ZrSnTe3 [Fddd, orthorhombic], temperature: 600, bands: hse06, carriers: holes, doping: 19
functional: strained cells' stresses (r²SCAN)
longitudinal modulus, as AMSET was given it: 48 GPa

K3La2NpS6 [C2/m]
functional: r²SCAN+rVV10
volume: 28.2 Å³/atom

CaAgAl3 [Cmcm]
functional: DFT-r2SCAN
shear modulus: 33.1 GPa
Young's modulus: 85.8 GPa
Poisson ratio: 0.29
density: 3.72 g/cm³
hydrostatic bulk modulus: 69.3 GPa
universal anisotropy index: 0.63

Si4SeS5O2 [P1, triclinic]
functional: r²SCAN+D3(BJ)
mean electronic relative permittivity: 4.213
long-wavelength refractive index (mean over directions): 2.053

Ca3InGa3 [C2/m, monoclinic]
functional: DFT-r2SCAN
resistivity times mean free path along worst axis: 38.8 ×10⁻¹⁶ Ω m²

Y2RuIr3Ge4 [P-4m2, tetragonal]
functional: DFT-r2SCAN
mean interband ε2 from 800 to 2500 nm: 32

SrMgO2 [P3_121, trigonal], using the BaMgO2 cell parameters
functional: rigid-ion Morse (force field)
lowest optical phonon at the zone centre (negative if imaginary): 32.25 cm⁻¹

defect chalcopyrite ZnGa2S4 [I-4], Si on Ga's site, site 2c at 0 0.5 0.25
functional: r²SCAN with HSE06 band edges
remark: further charges may be stable
unpaired electrons (charge +1): 0.00
unpaired electrons (charge 0): 1